compound & space group & system & method & result & experimental value \\
\hline
AgI & P3$_2$21 & - & r²SCAN+D4 & net magnetic moment μ 0.00 μB per atom & - \\
V$_6$MnFe & P4/mmm & - & r²SCAN & bulk modulus B 130 GPa & - \\
Ta$_2$Si(101)/NdS$_2$(100) & - & - & r²SCAN+rVV10 & shortest nearest-neighbour distance across the interface 2.42 angstrom; interface dipole Δ -0.58 eV & - \\
Pt$_3$In$_2$Sn$_2$ & C2/m & - & r²SCAN & Im ε$_{inter}$ at ħω = 0.5 eV 52; Im ε$_{inter}$ at ħω = 0.75 eV 37; Im ε$_{inter}$ at ħω = 1 eV 31; Im ε$_{inter}$ at ħω = 1.25 eV 26; Im ε$_{inter}$ at ħω = 1.5 eV 21; Im ε$_{inter}$ at ħω = 2 eV 15 & - \\
TiSi$_3$C$_4$ & R3m & - & GGA-PBEsol & theoretical direct gap E$_g$,dir 1.543 eV & - \\
Na$_8$Ga$_2$O$_7$ & P2$_1$/c & Na$_{\mathrm{i}}$ & r²SCAN with HSE06 band edges & (0/+) thermodynamic transition level above the valence band edge 3.90 eV; (0/+) thermodynamic transition level below the conduction band edge 0.08 eV & - \\
YCo2 & P6/mmm & - & r²SCAN & density of electronic states at ε$_F$ 0.26 per eV per atom & - \\
SrHAsO4·H2O & Pbca & - & r²SCAN & shear modulus G 25.4 GPa; Young's modulus of elasticity 66.3 GPa; Poisson's coefficient ν 0.30; crystal density 3.64 g/cm^3; B 55.3 GPa; elastic anisotropy index Aᵁ 0.38 & SrHAsO4(H2O) (phase not stated): density 3.606 g/cm³ (288 K) \\